Computed values

formula & symmetry & method & result \\
\hline
triclinic MoLuO4Cl & P-1, no. 2 & PET-MAD-S 1.6 (machine-learned potential) & volume of the unit cell 233.8 Å³; number of formula units Z 2 \\
monoclinic indium gallium aluminum oxide (In2GaAlO6) & Cm, no. 8 & DFT (PBE) & cell volume 233.5 Å³; number of formula units Z 2 \\
tetragonal yttrium scandium nitride (YSc4N5) & I4/m, no. 87 & PET-OMAD-S (machine-learned potential) & volume of the conventional unit cell 236.1 Å³; number of atoms in the cell 20 \\
monoclinic calcium magnesium antimonide (Ca3Mg2Sb4) & C2/m, no. 12 & r²SCAN+rVV10 & unit-cell volume (Z = 2) 516.4 Å³ \\
orthorhombic magnesium zinc oxide (Mg3ZnO4) & Cmmm, no. 65 & rigid-ion Morse (force field) & unit cell volume 150.5 Å³; number of formula units Z 2; volume per atom 9.407 Å³ \\
NiSn & Pm-3m & DFT (PBEsol) & unit cell volume (2 atoms) 31.43 Å³ \\
orthorhombic zirconium titanium oxide (ZrTi3O8) & Pmmm, no. 47 & SevenNet-0 (machine-learned potential) & unit cell volume 136.6 Å³; number of formula units Z 1; volume per atom 11.39 Å³ \\
orthorhombic Cd2SiO4 & Fddd, no. 70 & DFT-LDA & conventional cell volume 672.0 Å³; number of formula units Z 8 \\
α-WSi2 & - & r²SCAN+rVV10 & unit cell volume (6 atoms) 80.10 Å³ \\
trigonal radium indium uranium oxide (Ra3In2UO9) & P-3m1, no. 164 & DFT (r2SCAN) & conventional cell volume (15 atoms) 239.2 Å³ \\
cubic titanium indium nitride (Ti3InN) & Pm-3m, no. 221 & DFT (PBE) & unit cell volume 74.05 Å³; number of formula units Z 1 \\
orthorhombic molybdenum iron phosphide (Mo2Fe6P3) & Pmmn, no. 59 & DFT (r2SCAN) & unit cell volume (Z = 2) 265.1 Å³ \\
Y6P2As3Sb & C2/m & PET-OMat-S (machine-learned potential) & unit-cell volume (Z = 2) 598.2 Å³; volume per atom 24.92 Å³ \\
YHf3Ir2 & Fmm2 & DFT (r2SCAN) & unit cell volume (Z = 4) 499.9 Å³; volume per atom 20.83 Å³ \\
rhombohedral rubidium bismuth selenide (RbBiSe2) & R-3m, no. 166 & r²SCAN+rVV10 & unit-cell volume (hexagonal axes, 12 atoms) 379.6 Å³; volume per atom 31.63 Å³ \\
half-Heusler SnAuSc & F-43m, no. 216 & DFT (PBEsol) & cell volume (12 atoms) 266.2 Å³; volume per atom 22.18 Å³ \\
monoclinic praseodymium bromide (Pr2Br5) & P2_1/m, no. 11 & r²SCAN+rVV10 & volume of the unit cell 435.8 Å³; number of formula units Z 2 \\
LaScAl2O6 & R32 & r²SCAN+D3(BJ)-ATM & unit cell volume (hexagonal axes, 30 atoms) 306.0 Å³; volume per atom 10.20 Å³ \\
tetragonal manganese gallium silicide (MnGaSi) & I4/mmm, no. 139 & DFT (r2SCAN) & cell volume (Z = 4) 158.4 Å³; volume per atom 13.20 Å³ \\
L21 SnMnPd2 & - & PBE0 & unit cell volume (16 atoms) 265.3 Å³ \\
tetragonal intermetallic HfTi5Fe4Ni2 & I4/mmm, no. 139 & DFT (r2SCAN) & unit-cell volume (24 atoms) 320.0 Å³ \\
monoclinic Nb2K3AsSe11 & Cc, no. 9 & hybrid DFT (HSE06) & unit cell volume (Z = 4) 1980 Å³ \\
tetragonal LaC2 & I4/mmm & PET-MAD-S 1.6 (machine-learned potential) & cell volume (Z = 2) 103.3 Å³; volume per atom 17.22 Å³ \\
hexagonal intermetallic AuPt & P-6m2, no. 187 & DFT (r2SCAN) & conventional cell volume 40.22 Å³; number of atoms in the cell 2 \\